Crystal & Space group & System & Theory & Remark & Result \\
\hline
SrMg4 & I4/m & (110) surface, 20.3 Å film & hybrid DFT (HSE06) & doubtful: it includes the strain energy of another functional's geometry & surface energy σ 0.65 J/m^2 \\
B1 MgS & - & Mg_i, in the growth that favours it most & r2SCAN with HSE06 band edges & further charges may be stable & defect formation energy at mid-gap 2.05 eV \\
Mg2AsH & I-42d, #122 & - & DFT (r2SCAN) & - & formation enthalpy -0.27 eV atom⁻¹ \\
Ge0.938Cu0.062Se & Pnma, #62 & random substitutional alloy & r2SCAN+rVV10 & - & mean Ge–Se NN distance 2.55 Å; mean Cu–Se NN distance 2.32 Å \\